| compound | space group | case | functional | remark | result |
|---|---|---|---|---|---|
| Sn_Si at the Ti₅Si₃(101̄1)/Si(001) interface | - | 1.69×10¹⁴ per cm² | r2SCAN | another sort of site lies lower; the contact is strongly strained; an idealized interface; this method failed its lab check | relative energy E_rel on an interior Si lattice site (main interface site taken as zero) 0.42 eV; substitutional impurity energy in the seventh atomic plane of silicon, referenced to the principal interface site 0.39 eV; substitutional impurity energy in the third atomic plane of silicon, referenced to the principal interface site 0.00 eV; energy change on moving the impurity from the main interface site to a substitutional site in the second atomic layer of Si 0.22 eV; energy change on moving the impurity from the main interface site to a substitutional site in the first silicon atomic layer 0.12 eV; site energy when replacing silicon in the interior of Ti₅Si₃, with the main interface site taken as zero 1.38 eV |
| SbAlPAs | Cm | - | r2SCAN | - | average of the 4 shortest interatomic distances from the Sb site 2.742 Å |
| Ba6SnNb4O18 | R-3m | 119Sn Mössbauer spectrum | r2SCAN | - | Sn isomer shift relative to CaSnO₃ or SnO₂ 0.07 mm/s; ΔE_Q(Sn) -0.07 mm/s; main component V_zz of the EFG tensor at Sn 0.84 ×10²¹ V/m²; EFG asymmetry parameter η at the Sn site 0.00 |
| V4Ni5Rh4 | I4/m | - | r2SCAN | - | bare intraband plasma frequency ħω_p 2.33 eV; minimum unscreened plasma energy over polarizations 2.07 eV; lowest plasmon energy ħω_pl 11.04 eV; total solar absorptance of an opaque surface 33 %; luminous transmittance T_lum for a 10 nm thin film 8 %; width of the photon-energy range with hyperbolic dispersion 0.00 eV |
| Ac3 Al1 O6 | Cmc2₁ | - | r2SCAN | - | theoretical E_g 4.23 eV |
| Al2 Ba1 O14 P4 | P1̄ | F_O, site 2i at 0.23 0.64 0.98, in the growth that favours it most | r2SCAN with HSE06 band edges | - | defect formation energy ΔH_D,q (q = +1, E_F = E_V) -2.52 eV; defect formation energy ΔH_D,q (q = 0, E_F = E_V) 1.97 eV; defect formation energy ΔH_D,q (q = -1, E_F = E_V) 5.67 eV |
| melt-quenched amorphous Sb₄₁Ge₂₇Se₃₂ | - | - | r2SCAN+rVV10 | a learned potential made the glass | mass per unit volume 5.394 g/cm^3; E 31.425 GPa; average atomic coordination 3.043; average bond distance 2.649 Å; ΔE_f -0.018 eV atom⁻¹ |
| SrZn2O3 | Pmn21 | carriers: electrons | PBEsol, with the gap widened to HSE06's | - | electronic part of the relative permittivity after widening the bandgap to that of HSE06 3.7; static relative permittivity ε_r with the bandgap opened to match HSE06 11.8 |
| MgCoSnF6 | P312 | - | HSE06 | - | theoretical minimum direct energy gap 4.80 eV; theoretical band-gap energy (incl. SOC) 4.77 eV |
| Zn2SiO4 | I-42d | O vacancy, in the growth that favours it most | r2SCAN with HSE06 band edges | further charges may be stable | energy of defect formation with the Fermi level at the gap centre 1.11 eV |
| Co3 Fe1 | P4/mmm | - | r2SCAN | - | magnetic moment 2.14 Bohr magnetons per atom |
| Fe3Al2Ga | P-3m1 | - | PBEsol+SOC | - | magnetic moment 0.34 Bohr magnetons per atom |
| Au2 Cu1 Sc3 | P4/mmm | - | TM | - | density of electronic states g(E) within roughly 0.2 eV on either side of the Fermi level 0.721 states/eV per atom |
| As4 Hg1 Mg1 Si2 | I4̄ | (1 1 0) slab, top layer As, then HgSi, from the bulk band edges | HSE06 | - | surface ionization potential 5.55 eV |
| Ag5 Co3 F12 | P6̄2m | - | r2SCAN+U | - | saturation magnetic polarisation J_s 0.44 T; spin polarization at the Fermi level -97 % |
| ordered Y₂Se₀.₅Te₂.₅ | C2/m | - | HISS | doubtful | theoretical direct gap E_g,dir 0.706 eV |
| Cd1 N8 Na4 U3 | R3̄m | Eu_Na, site 3a at 0 0 0 | r2SCAN with HSE06 band edges | further charges may be stable | (2+/1+) defect level above the top of the valence band 0.97 eV; (2+/1+) defect level below the bottom of the conduction band 1.30 eV; (1+/0) defect level above the top of the valence band 1.35 eV; (1+/0) defect level below the bottom of the conduction band 0.93 eV |
| Ba2 Br2 C1 N2 | C2/m | - | HSE06+BSE | - | binding energy E_bind of the lowest momentum-direct exciton 1.147 eV; RI at 589 nm (incl. excitons) 1.996 |
| spinel Ni₂GeO₄ | - | temperature: 300 | Boltzmann equation in PBEsol | without scattering by spins | average phonon thermal conductivity at 300 K from Boltzmann transport with the PBEsol functional 31.27 W m⁻¹ K⁻¹; smallest eigenvalue of κ_lat (PBEsol, phonon BTE, T = 300 K) 31.27 W m⁻¹ K⁻¹; max/min anisotropy ratio of κ_lat at 300 K from Boltzmann transport calculations using the PBEsol functional 1.00 |
| Fe2 Mn1 Pb3 | Cmmm | - | BEEF-vdW | - | volume per atom 21.5 Å³ per atom |
| Co2Pt | C2/m | spins ferromagnetic | LDA | - | density of electronic states g(E) within roughly 0.4 eV on either side of the Fermi level 1.252 states/eV per atom; spin polarization around the Fermi energy -42.93 %; largest local spin magnetic moment μ_spin 1.665 Bohr magnetons |
| MgPd5P | P4/mmm | - | r2SCAN | - | phonon energy at which the cumulative resistivity at 77 K reaches 50% of its total 12 meV |
| ordered CdS₀.₅Se₀.₅ | I4̄2d | - | HSE06 | - | theoretical direct gap E_g,dir 1.740 eV |
| Cu2 Ge3 Sn1 Sr2 | Amm2 | - | PET-OMAD-S (machine-learned potential) | without LO-TO splitting | highest-frequency Γ mode without LO–TO splitting 222 cm⁻¹ |
| BaLaCuTeS2 | Cmcm | - | r2SCAN + spin-orbit coupling | The undoped crystal's own electrons and holes change the coefficient by 10 μV/K or more up to 10¹⁸ per cm³ at 900 K, and the second set's often at heavier doping and lower temperature too. Those values hang on the gap, and on giving electrons and holes the same relaxation time. r2SCAN usually makes a gap too narrow. HSE06 gives these bands a gap of 1.60 eV | intrinsic carrier conc. (T = 600 K) 9.7e+14 cm^-3; intrinsic carrier conc. (T = 900 K) 8.4e+16 cm^-3 |
| C2 Co1 Sc1 | P4/nmm | (1 1 1) slab, top layer C, then ScC | r2SCAN | - | perpendicular relaxation of the outermost carbon atoms away from the slab's central plane -0.33 Å |
| Al1 N1 Ti2 | R3m | - | r2SCAN | - | number of electrons in occupied 3d states per Ti atom 2.8; E_F-referenced center of mass of the occupied Ti 3d partial DOS -2.39 eV; number of electrons in occupied 3p states per Al atom 2.3; E_F-referenced center of mass of the occupied Al 3p partial DOS -2.94 eV; number of electrons in occupied 2p states per N atom 4.1; E_F-referenced center of mass of the occupied N 2p partial DOS -5.50 eV |
| Mo1 Ta2 V1 | Fm3̄m | - | BLYP | - | density of electronic states g(E) within roughly 0.2 eV on either side of the Fermi level 1.384 states/eV per atom; ⟨v_F⟩ 4.611 10⁵ m/s; polycrystalline shear modulus in the Voigt-Reuss-Hill approximation 49.47 GPa; E_Hill 137.1 GPa; elastic tensor component C11 293.1 GPa; elastic tensor component C12 153.2 GPa |
| C18H28CoN14O2S2 | P-1 | - | r2SCAN+rVV10 | - | hole effective mass along a direction 13° from [11̄0] 6.5 m0 |
| Ag1 Ga1 Hg2 Te4 | I4̄2m | - | revM06 | - | theoretical E_g 1.93 eV |
| Mg2CdZn3O6 | P3m1 | - | PBEsol | - | lowest optical-branch frequency at the BZ center (negative for an imaginary mode) 61.93 cm⁻¹; direction-averaged optical dielectric constant 4.830; direction-averaged n(0) 2.198 |
| Fe6 P4 Ti1 | P6̄m2 | - | r2SCAN | - | main component V_zz of the EFG tensor at Ti -0.93 ×10²¹ V/m²; EFG asymmetry parameter η at the Ti site 0.00; magnitude of the Ti quadrupole coupling constant 5.55 MHz; highest nuclear quadrupole resonance frequency of titanium 1.19 MHz |